La2AuSi [#38]; r²SCAN; formation energy relative to the convex hull 36 meV atom⁻¹; cohesive energy 4.81 eV atom⁻¹; D(E_F) 0.84 per eV per atom; Sommerfeld constant without mass enhancement 7.88 mJ/(mol K²); density 7.64 g/cm³; E_form (SOC) -0.837 eV atom⁻¹
Ti6TaAl3 [#11]; r²SCAN; formation energy relative to the convex hull 57 meV atom⁻¹; cohesive energy 4.95 eV atom⁻¹; D(E_F) 0.82 per eV per atom; Sommerfeld constant without mass enhancement 19.4 mJ/(mol K²); density 5.45 g/cm³; E_form (SOC) -0.271 eV atom⁻¹